DFT results

r2SCAN+rVV10 predicts that amorphous silicon boron lithium oxide (B/(Si+B+Li) = 0.11, Li/(Si+B+Li) = 0.1) (remark: a learned potential made the glass) has an isochoric specific heat capacity from harmonic phonons at 500 K of 1.03 J g⁻¹ K⁻¹ and an isochoric specific heat capacity from harmonic phonons at 600 K of 1.10 J g⁻¹ K⁻¹.
DFT-r2SCAN predicts that amorphous Co–Zr–B (87 at.% Co, 7 at.% Zr and 6 at.% B) (remark: a learned potential made the glass; some cells are partly ordered) has an isochoric specific heat capacity from harmonic phonons at 100 K of 0.230 J g⁻¹ K⁻¹, an isochoric specific heat capacity from harmonic phonons at 150 K of 0.309 J g⁻¹ K⁻¹, an isochoric specific heat capacity from harmonic phonons at 200 K of 0.351 J g⁻¹ K⁻¹, an isochoric specific heat capacity from harmonic phonons at 250 K of 0.375 J g⁻¹ K⁻¹, an isochoric specific heat capacity from harmonic phonons at 300 K of 0.389 J g⁻¹ K⁻¹ and an isochoric specific heat capacity from harmonic phonons at 400 K of 0.405 J g⁻¹ K⁻¹.
r2SCAN+rVV10 predicts that amorphous AlHfLaTiOx (Al:Hf:La:Ti = 55:18:16:11) (remark: a learned potential made the glass) has an isochoric specific heat capacity from harmonic phonons at 500 K of 0.565 J g⁻¹ K⁻¹ and an isochoric specific heat capacity from harmonic phonons at 600 K of 0.589 J g⁻¹ K⁻¹.
r2SCAN+rVV10 predicts that amorphous Li₂O-doped GeO₂ (5 mol% Li₂O) (remark: a learned potential made the glass; the cells have voids) has an isochoric specific heat capacity from harmonic phonons at 500 K of 0.635 J g⁻¹ K⁻¹ and an isochoric specific heat capacity from harmonic phonons at 600 K of 0.663 J g⁻¹ K⁻¹.
r2SCAN+rVV10 gives amorphous Hf-Al-La-O-N (cation ratio Hf:Al:La = 90:5:5, N/(N+O) = 0.5) (remark: a learned potential made the glass) an isochoric specific heat capacity from harmonic phonons at 100 K of 0.111 J g⁻¹ K⁻¹, an isochoric specific heat capacity from harmonic phonons at 150 K of 0.160 J g⁻¹ K⁻¹, an isochoric specific heat capacity from harmonic phonons at 200 K of 0.199 J g⁻¹ K⁻¹, an isochoric specific heat capacity from harmonic phonons at 250 K of 0.229 J g⁻¹ K⁻¹, an isochoric specific heat capacity from harmonic phonons at 300 K of 0.251 J g⁻¹ K⁻¹ and an isochoric specific heat capacity from harmonic phonons at 400 K of 0.280 J g⁻¹ K⁻¹.
r2SCAN+rVV10 gives amorphous BSiAlZnOx (B:Si:Al:Zn = 52:22:16:10) (remark: a learned potential made the glass) an isochoric specific heat capacity from harmonic phonons at 500 K of 1.01 J g⁻¹ K⁻¹ and an isochoric specific heat capacity from harmonic phonons at 600 K of 1.09 J g⁻¹ K⁻¹.
r2SCAN+rVV10 gives amorphous Si-Mg-O-N (cation ratio Si:Mg = 85:15, N/(N+O) = 0.5) (remark: a learned potential made the glass) an isochoric specific heat capacity from harmonic phonons at 100 K of 0.214 J g⁻¹ K⁻¹, an isochoric specific heat capacity from harmonic phonons at 150 K of 0.372 J g⁻¹ K⁻¹, an isochoric specific heat capacity from harmonic phonons at 200 K of 0.512 J g⁻¹ K⁻¹, an isochoric specific heat capacity from harmonic phonons at 250 K of 0.631 J g⁻¹ K⁻¹, an isochoric specific heat capacity from harmonic phonons at 300 K of 0.730 J g⁻¹ K⁻¹ and an isochoric specific heat capacity from harmonic phonons at 400 K of 0.878 J g⁻¹ K⁻¹.
r2SCAN+rVV10 gives amorphous Si-Ca-B-Y-O-N (cation ratio Si:Ca:B:Y = 53:23:16:8, N/(N+O) = 0.39) (remark: a learned potential made the glass) an isochoric specific heat capacity from harmonic phonons at 500 K of 0.882 J g⁻¹ K⁻¹ and an isochoric specific heat capacity from harmonic phonons at 600 K of 0.935 J g⁻¹ K⁻¹.
r2SCAN+rVV10 predicts that amorphous Si-Ca-O-N (cation ratio Si:Ca = 63:37, N/(N+O) = 0.4) (remark: a learned potential made the glass) has an isochoric specific heat capacity from harmonic phonons at 500 K of 0.907 J g⁻¹ K⁻¹ and an isochoric specific heat capacity from harmonic phonons at 600 K of 0.957 J g⁻¹ K⁻¹.
r2SCAN+rVV10 gives amorphous Ge–As–Se (30 at.% Ge, 21 at.% As and 49 at.% Se) (remark: a learned potential made the glass) an isochoric specific heat capacity from harmonic phonons at 500 K of 0.321 J g⁻¹ K⁻¹ and an isochoric specific heat capacity from harmonic phonons at 600 K of 0.323 J g⁻¹ K⁻¹.
r2SCAN+rVV10 gives amorphous Si-Y-Al-B-O-N (cation ratio Si:Y:Al:B = 43:26:24:7, N/(N+O) = 0.2) (remark: a learned potential made the glass) an isochoric specific heat capacity from harmonic phonons at 500 K of 0.782 J g⁻¹ K⁻¹ and an isochoric specific heat capacity from harmonic phonons at 600 K of 0.826 J g⁻¹ K⁻¹.
r2SCAN+rVV10 gives amorphous HfLuOx (Hf:Lu = 64:36) (remark: a learned potential made the glass) an isochoric specific heat capacity from harmonic phonons at 100 K of 0.117 J g⁻¹ K⁻¹, an isochoric specific heat capacity from harmonic phonons at 150 K of 0.170 J g⁻¹ K⁻¹, an isochoric specific heat capacity from harmonic phonons at 200 K of 0.212 J g⁻¹ K⁻¹, an isochoric specific heat capacity from harmonic phonons at 250 K of 0.242 J g⁻¹ K⁻¹, an isochoric specific heat capacity from harmonic phonons at 300 K of 0.264 J g⁻¹ K⁻¹ and an isochoric specific heat capacity from harmonic phonons at 400 K of 0.292 J g⁻¹ K⁻¹.
r2SCAN+rVV10 predicts that amorphous lanthanum zirconium oxide (Zr/(La+Zr) = 0.17) (remark: a learned potential made the glass) has an isochoric specific heat capacity from harmonic phonons at 100 K of 0.176 J g⁻¹ K⁻¹, an isochoric specific heat capacity from harmonic phonons at 150 K of 0.248 J g⁻¹ K⁻¹, an isochoric specific heat capacity from harmonic phonons at 200 K of 0.296 J g⁻¹ K⁻¹, an isochoric specific heat capacity from harmonic phonons at 250 K of 0.328 J g⁻¹ K⁻¹, an isochoric specific heat capacity from harmonic phonons at 300 K of 0.349 J g⁻¹ K⁻¹ and an isochoric specific heat capacity from harmonic phonons at 400 K of 0.374 J g⁻¹ K⁻¹.
r2SCAN+rVV10 predicts that amorphous Si–Te (37 at.% Si and 63 at.% Te) (remark: a learned potential made the glass) has an isochoric specific heat capacity from harmonic phonons at 500 K of 0.266 J g⁻¹ K⁻¹ and an isochoric specific heat capacity from harmonic phonons at 600 K of 0.268 J g⁻¹ K⁻¹.
DFT-r2SCAN gives amorphous W–Ta–Cu (64 at.% W, 24 at.% Ta and 12 at.% Cu) (remark: a learned potential made the glass) an isochoric specific heat capacity from harmonic phonons at 500 K of 0.146 J g⁻¹ K⁻¹ and an isochoric specific heat capacity from harmonic phonons at 600 K of 0.146 J g⁻¹ K⁻¹.
r2SCAN+rVV10 gives amorphous AlSrHfSiOx (Al:Sr:Hf:Si = 64:22:7:7) (remark: a learned potential made the glass) an isochoric specific heat capacity from harmonic phonons at 500 K of 0.701 J g⁻¹ K⁻¹ and an isochoric specific heat capacity from harmonic phonons at 600 K of 0.734 J g⁻¹ K⁻¹.